Computed values

Crystal  Space group  Functional  Remark  Result
Sc2GeSnO7  Cm, #8  rigid-ion Morse (force field)  doubtful: it relaxed to a cell whose proportions differ from the given one's by over 8%  unit cell volume 306.1 Å³; number of atoms in the cell 22
Ca4AsPO  I4mm, #107  AM05  -  unit cell volume 306.0 Å³; number of atoms in the cell 14; volume per atom 21.86 Å³
MoTiAs4  Cm, #8  r2SCAN meta-GGA  -  unit cell volume 207.1 Å³; number of atoms in the cell 12
Pt2CoMn  Pmmm, #47  DFT (PBEsol)  -  unit cell volume (Z = 1) 53.30 Å³; volume per atom 13.32 Å³
Ag3ZrSi  C2/m, #12  r2SCAN meta-GGA  -  unit cell volume 350.6 Å³; number of formula units Z 4
WLi3NaO5  P2_1, #4  r2SCAN meta-GGA  -  unit cell volume (Z = 2) 201.4 Å³; volume per atom 10.07 Å³
RuNa2SbO6  R-3, #148  HSE06 hybrid DFT  -  unit cell volume (hexagonal axes) 760.2 Å³; number of atoms in the cell 60
Ag2Bi4O9C  Fmm2, #42  optB86b-vdW  -  unit cell volume (Z = 4) 947.2 Å³
WNi3  Pm-3m  r2SCAN meta-GGA  -  unit cell volume 47.11 Å³; number of atoms in the cell 4
InIr4Ca2Ge3  P-4m2, #115  PET-OMat-S (machine-learned potential)  -  unit cell volume 192.0 Å³; number of atoms in the cell 10; volume per atom 19.20 Å³
Pt5La  P6/mmm, #191  PET-OMat-S (machine-learned potential)  -  unit cell volume (Z = 1) 113.8 Å³
Hg2Ta7C6  P-3m1, #164  r2SCAN meta-GGA  -  unit cell volume 194.6 Å³; number of atoms in the cell 15; volume per atom 12.97 Å³
AlMg7O7  P4/mmm, #123  r2SCAN meta-GGA  -  unit cell volume (15 atoms) 148.9 Å³
Cu2PbGeCl6  R-3  HSE06 hybrid DFT  doubtful: the cell's symmetry or starting geometry may have kept it from a lower structure  unit cell volume (hexagonal axes, Z = 3) 787.3 Å³
AlSb  F-43m  PET-MAD-S 1.6+D3(BJ) (machine-learned potential)  -  unit cell volume 232.8 Å³; number of atoms in the cell 8
GaBiO3  Pmc2_1, #26  r2SCAN meta-GGA  -  unit cell volume (10 atoms) 128.6 Å³; volume per atom 12.86 Å³